Simulation summary

## Mg2GaSbN4 in Pc
DFT-r2SCAN results
total magnetic moment per formula unit: 0.00 μB

## Ga3Ge2 in P-3m1
DFT-r2SCAN results
total magnetic moment per formula unit: 0.00 μB